Within r²SCAN+rVV10, Na2H2P2O6·6H2O in C2/c is found to have an elastic constant (C11) of 63.7 GPa, an elastic constant (C12) of 20.8 GPa, an elastic constant (C13) of 21.4 GPa, an elastic constant (C22) of 59.0 GPa, an elastic constant (C23) of 22.5 GPa and an elastic constant (C33) of 51.5 GPa. Ba2Ce2O5 in C2/m was studied in r²SCAN+U, where its electron density of states mass equals 1.3 m_e, its effective density of conduction states at 300 K equals 3.6e+19 per cm³, its distance to the next conduction band of its spin equals 0.31 eV, its hole density of states mass equals 23 m_e, its effective density of valence states at 300 K equals 2.7e+21 per cm³ and its distance to the next valence band of its spin equals 0.00 eV.